* In4NAs2Sb (space group Cm): PET-OMAD-S (machine-learned potential) conventional cell volume 419.1 Å³, number of formula units Z 2, volume per atom 26.19 Å³
* Y$_{2}$Cr$_{2}$S$_{5}$ (space group Pbam): r2SCAN+rVV10 conventional cell volume 714.2 Å³, number of atoms in the cell 36, volume per atom 19.84 Å³
* Zr$_{3}$ZnN (space group Cmcm): CHGNet 0.3.0 (machine-learned potential) conventional cell volume (20 atoms) 351.8 Å³
* ScPtNiSn (space group F$\bar{4}$3m): r2SCAN conventional cell volume 263.3 Å³, number of atoms in the cell 16
* Ba$_{2}$NiUO$_{6}$ (space group Fm$\bar{3}$m): r2SCAN+U conventional cell volume (40 atoms) 582.4 Å³
* TmZn (space group Pm-3m): r2SCAN0 conventional cell volume 43.08 Å³, number of atoms in the cell 2
* CaLaAuCu (space group P3m1): optPBE-vdW conventional cell volume 108.9 Å³, number of formula units Z 1
* CaIr$_{2}$SiGe (space group P4/nmm): PBEsol conventional cell volume 170.6 Å³, number of atoms in the cell 10
* PbSi$_{5}$C$_{6}$ (space group P31m): PET-OMat-S (machine-learned potential) conventional cell volume 138.9 Å³, number of atoms in the cell 12
* ScTiRu4AlSi (space group P4/mmm): r2SCAN conventional cell volume (8 atoms) 111.5 Å³
* BaTaS3 (space group P63/mmc): vdW-DF-cx conventional cell volume (Z = 2) 225.8 Å³
* Ni (space group Fm-3m): PBEsol conventional cell volume (4 atoms) 41.54 Å³
* Sn$_{2}$GeC (space group P$\bar{4}$m2): PBE conventional cell volume 90.77 Å³, number of formula units Z 1, volume per atom 22.69 Å³
* Ba$_{4}$Bi$_{2}$O (space group I4mm): PBEsol conventional cell volume 508.3 Å³, number of atoms in the cell 14
* Ti$_{2}$Pt$_{2}$S$_{3}$Se$_{5}$ (space group Pm): rev-vdW-DF2 conventional cell volume (12 atoms) 246.6 Å³, volume per atom 20.55 Å³
* Zn$_{3}$Sb$_{2}$O$_{8}$ (space group C2/c): r2SCAN conventional cell volume (Z = 4) 632.8 Å³
* Cs4PtH4 (space group I4/mmm): r2SCAN+rVV10 conventional cell volume 498.2 Å³, number of formula units Z 2
* Sn3S4 (space group C2/m): r2SCAN+rVV10 conventional cell volume (Z = 2) 370.7 Å³
* SrGe$_{3}$Te$_{4}$ (space group Pm): PBEsol conventional cell volume (8 atoms) 227.6 Å³
* La2GeSiO7 (space group Cm): MACE-MPA-0+D3(BJ) (machine-learned potential) conventional cell volume (Z = 2) 335.4 Å³
* CaZrCo$_{4}$Si$_{4}$ (space group C2/m): PET-OMat-S (machine-learned potential) conventional cell volume 283.9 Å³, number of formula units Z 2, volume per atom 14.20 Å³
* SnPtS2Se2 (space group C2/m): vdW-DF2 conventional cell volume 304.4 Å³, number of formula units Z 2
* CrPd$_{3}$ (space group Pm$\bar{3}$m): MACE-MPA-0 (machine-learned potential) conventional cell volume (4 atoms) 60.41 Å³
* Ag$_{8}$Ge (space group I4/mmm): r2SCAN conventional cell volume 311.4 Å³, number of formula units Z 2, volume per atom 17.30 Å³